[r2SCAN+rVV10] strontium scandium hafnium arsenide (Sr3ScHf2As6) (C2/m, #12): modulus of the hafnium nuclear quadrupole coupling e²Qq/h = 206 MHz, max. NQR freq. (Hf) = 44.2 MHz
[PBEsol+DMFT] RuFeIr3, (001) film, about 10 Å thick (on the ordered crystal's own axes), with Pd for the outermost Ir: largest paramagnetic-state d-shell local moment at long times = 1.165 Bohr magnetons, largest instantaneous d-shell magnetic moment = 2.156 Bohr magnetons, mass enhancement factor = 1.620
[r2SCAN+rVV10] (001) orthorhombic V2O5 surface (Pmmn, #59), top layer O, then V: average surface stress (f_xx + f_yy)/2 (positive in tension) = 0.9 N/m
[anisotropic Eliashberg theory in r2SCAN] Li-Sc-Ru compound LiSc3Ru2 (P4/mmm, #123): anisotropic Eliashberg Tc with the r2SCAN functional (incl. SOC correction, if any) = 0.0 K
[r2SCAN+rVV10] PaOBr3 (C2/m): energy separation between the two highest valence bands = 0.00 eV
[r2SCAN+rVV10] barium calcium aluminum arsenide (Ba2CaAl2As4) (C2/m, #12): E_hull = 5 meV/atom, E_coh = 4.10 eV per atom, volumetric mass density = 4.62 g/cm³
[DFT (r2SCAN)] EuCu (Pm-3m): cell volume per atom = 23.4 Å³ per atom
[DFT (r2SCAN)] Ca-Y-Pd-Ga compound CaYPd2Ga2 (P-3m1, #164): mean atoms-in-molecules (AIM) basin volume for Ca = 14.3 Å³, mean atoms-in-molecules (AIM) basin volume for Y = 15.1 Å³, mean atoms-in-molecules (AIM) basin volume for Pd = 26.6 Å³, mean atoms-in-molecules (AIM) basin volume for Ga = 21.0 Å³
[hybrid DFT (HSE06)] Rb2Te3O7 (P-1, #2): theoretical band gap = 4.42 eV
[HISS] sodium yttrium thallium chloride (NaYTl2Cl6) (R-3, #148), (11-20) facet, 15.0 Å film: theoretical band gap = 5.11 eV
[DFT (r2SCAN)] cadmium zinc sulfide (Cd2ZnS3) (Imm2, #44): E_hull = 12 meV/atom, E_coh = 2.93 eV per atom, volumetric mass density = 4.59 g/cm³
[DFT (r2SCAN)] Y-Ag-Al compound YAgAl3 (I4mm, #107): Drude plasma energy ħΩ_p = 3.94 eV, RMS Fermi velocity = 7.77 ×10⁵ m/s, figure of merit ρ_0λ = 26.2 ×10⁻¹⁶ Ω m², lowest Drude plasma frequency = 2.47 eV, ω_p,max = 4.50 eV, resistivity scaling figure of merit ρλ for the best axis = 20.5 ×10⁻¹⁶ Ω m²
[DFT (r2SCAN)] magnesium tin oxide (Mg2SnO4) (Pbam, #55), at 600 K: phononic part of the thermal conductivity for heat flow along the crystallographic a axis = 4.5 W/(m·K), κ_lat (b axis) = 4.2 W/(m·K), c-axis lattice thermal conductivity = 6.2 W/(m·K)
[r2SCAN+rVV10] Y-Sn-Bi compound YSn2Bi (P4/mmm, #123): modulus of the bismuth nuclear quadrupole coupling e²Qq/h = 821 MHz, max. NQR freq. (Bi) = 137 MHz
[r2SCAN+rVV10] amorphous Al93Si7 oxide (remark: a learned potential made the glass): optical relative permittivity ε_opt = 2.82, static dielectric constant (electronic + ionic) = 8.67
[DD-RSH-CAM] Ba(OH)Br (Pnma, #62), hydrogen vacancy: (+1/0) thermodynamic transition level above the valence band edge = 1.56 eV, (+1/0) thermodynamic transition level below the conduction band edge = 5.98 eV, (0/−1) thermodynamic transition level above the valence band edge = 3.98 eV, (0/−1) thermodynamic transition level below the conduction band edge = 3.56 eV